DFT results

| Compound | Space group | Theory | Unit cell volume (18 atoms) [Å³] | Volume per atom [Å³] |
|---|---|---|---|---|
| orthorhombic Sc2ZrAgCu2Al3 | Amm2, #38 | r2SCAN+SOC | 311.7 | 17.32 |